CsRbTe2 (space group Pmc21, #26) by PET-OMat-S+D3(BJ) (machine-learned potential) -> unit cell volume 330.7 Å³, number of formula units Z 2